Simulation summary

Task: estimate the r²SCAN result for Sc4Sb2PSe (P2/m).
Answer: mean atomic volume 22.3 Å3/atom